{"compound": "a-HfSiO4–crystalline TaC interface, with 2 O/nm² at the interface", "method": "r²SCAN with HSE06 band edges", "remark": "a learned potential made the glass; doubtful", "p-type SBH [eV]": 3.536}
{"compound": "amorphous Si0.8Ge0.2O2 on GaN", "method": "r²SCAN with hybrid band edges", "remark": "a learned potential made the glass", "valence band discontinuity (hole barrier) [eV]": 2.635}
{"compound": "a-Al2O3–largely disordered Zr3Zn interface, with 7 O/nm² at the interface", "method": "r²SCAN with HSE06 band edges", "remark": "a learned potential made the glass; doubtful", "p-type SBH [eV]": 4.88}
{"compound": "a-Al2O3–crystalline ZrN interface", "method": "r²SCAN with HSE06 band edges", "remark": "a learned potential made the glass; doubtful", "p-type SBH [eV]": 5.237}
{"compound": "a-ZrO2–crystalline Nb3Hf interface, with 7 O/nm² at the interface", "method": "r²SCAN with HSE06 band edges", "remark": "a learned potential made the glass; doubtful", "p-type SBH [eV]": 4.234}
{"compound": "CrPb on amorphous Al2O3", "method": "r²SCAN with HSE06 band edges", "remark": "a learned potential made the glass; doubtful", "p-type SBH [eV]": 4.044}
{"compound": "Al3Ta on amorphous HfO2", "method": "r²SCAN with HSE06 band edges", "remark": "a learned potential made the glass; doubtful", "p-type SBH [eV]": 4.298}
{"compound": "a-Al2O3–largely disordered AgZr interface, with 2 O/nm² at the interface", "method": "r²SCAN with HSE06 band edges", "remark": "a learned potential made the glass; doubtful", "p-type SBH [eV]": 4.545}
{"compound": "a-HfO2–crystalline TaWC2 interface, with 2 O/nm² at the interface", "method": "r²SCAN with HSE06 band edges", "remark": "a learned potential made the glass; doubtful", "p-type SBH [eV]": 3.025}
{"compound": "a-Al2O3–Co3V interface", "method": "r²SCAN with HSE06 band edges", "remark": "a learned potential made the glass; doubtful", "p-type SBH [eV]": 4.096}
{"compound": "a-HfO2–crystalline Hf3Nb interface, with 2 O/nm² at the interface", "method": "r²SCAN with HSE06 band edges", "remark": "a learned potential made the glass; doubtful", "p-type SBH [eV]": 4.33}
{"compound": "PtSb on amorphous SiO2", "method": "r²SCAN with HSE06 band edges", "remark": "a learned potential made the glass; doubtful", "p-type SBH [eV]": 4.81}